When Al3CuZn2 (P-3m1) is calculated with r²SCAN, the min. optical phonon freq. at Γ (imag. as negative) is 65.80 cm^-1.
When Nb2RhV (P4/mmm) (+4.5% (001) biaxial strain, out-of-plane dimension fixed) is calculated with HSE06, the min. optical phonon freq. at Γ (imag. as negative) is 38.56 cm^-1.
When ClHIn (I4/mmm) is calculated with LDA (remark: doubtful: it relaxed to a cell whose proportions differ from the given one's by over 8%), the min. optical phonon freq. at Γ (imag. as negative) is 33.85 cm^-1.
When AlCr6Ge (Pm-3) is calculated with MACE-MPA-0 (machine-learned potential), the min. optical phonon freq. at Γ (imag. as negative) is 151.5 cm^-1.
We ran PET-OMat-S (machine-learned potential) on BrH4IRb6 (C2/m) and found that its min. optical phonon freq. at Γ (imag. as negative) is 32.83 cm^-1.
When HgS2Zn (Pna21) (+2% (001) biaxial strain, out-of-plane dimension fixed) is calculated with r²SCAN, the min. optical phonon freq. at Γ (imag. as negative) is 30.05 cm^-1.
We ran SevenNet-0 (machine-learned potential) on As6Ge3HgZn2 (C2) and found that its min. optical phonon freq. at Γ (imag. as negative) is 42.00 cm^-1.
We ran B3LYP+SOC on high-temperature hexagonal Al2BaO4 (-0.75% uniaxial strain parallel to [1-100]) and found that its min. optical phonon freq. at Γ (imag. as negative) is 48.46 cm^-1.
We ran GAM on AgAsPd2 (Fm-3m) and found that its min. optical phonon freq. at Γ (imag. as negative) is 116.0 cm^-1.
We ran r²SCAN on AlAsIn3P3 (Pmm2) and found that its min. optical phonon freq. at Γ (imag. as negative) is 58.14 cm^-1.
When Co5V (Cmmm) is calculated with PBEsol (remark: doubtful), the min. optical phonon freq. at Γ (imag. as negative) is 184.6 cm^-1.
When half-Heusler AsCoZr is calculated with r²SCAN, the min. optical phonon freq. at Γ (imag. as negative) is 218.0 cm^-1, the average lattice thermal conductivity at 300 K is 21.16 W/(m·K) and the mean phonon thermal conductivity κph at 300 K, excluding phonon-isotope scattering is 21.86 W/(m·K).
When YPd4Ag (F-43m) is calculated with GAM, the min. optical phonon freq. at Γ (imag. as negative) is 46.57 cm^-1.
When AlGaIn2P4 (Pm) (uniaxially strained by -3% along [010], zero transverse strain) is calculated with GFN1-xTB (tight binding), the min. optical phonon freq. at Γ (imag. as negative) is 37.59 cm^-1.
We ran PBEsol on Al2AsP (P3m1) and found that its min. optical phonon freq. at Γ (imag. as negative) is 46.69 cm^-1.
We ran PBEsol on AlInMgO4 (Imma) and found that its min. optical phonon freq. at Γ (imag. as negative) is 104.4 cm^-1, its average high-frequency dielectric constant is 3.634, its average lattice thermal conductivity at 300 K is 16.25 W/(m·K), its mean phonon thermal conductivity κph at 300 K, excluding phonon-isotope scattering is 16.34 W/(m·K) and its direction-averaged n(0) is 1.906.
We ran HSE06+D3(BJ) on Te2Zr (R-3m) and found that its min. optical phonon freq. at Γ (imag. as negative) is 104.7 cm^-1.
We ran PBEsol on BaLiN (P42/mmc) and found that its min. optical phonon freq. at Γ (imag. as negative) is 86.64 cm^-1.
We ran MACE-MPA-0 (machine-learned potential) on Ba3O9TiZr2 (P-3m1) and found that its min. optical phonon freq. at Γ (imag. as negative) is 67.15 cm^-1.
We ran HISS on LaCuO (P4/nmm) and found that its min. optical phonon freq. at Γ (imag. as negative) is -26.25 cm^-1.
We ran HSE06 on La2Ge2Se (R-3m) (at 6 GPa) and found that its min. optical phonon freq. at Γ (imag. as negative) is 104.9 cm^-1.
When Li2MgSiTe4 (I-42m) (+1% uniaxial strain parallel to [100]) is calculated with PBEsol, the min. optical phonon freq. at Γ (imag. as negative) is 42.03 cm^-1, the average high-frequency dielectric constant is 6.521 and the direction-averaged n(0) is 2.554.
We ran SevenNet-0 (machine-learned potential) on AgGaHg2O4 (I-42m) and found that its min. optical phonon freq. at Γ (imag. as negative) is 31.14 cm^-1.
When Fe2Sn13 (P-1) is calculated with PBEsol, the min. optical phonon freq. at Γ (imag. as negative) is 31.09 cm^-1.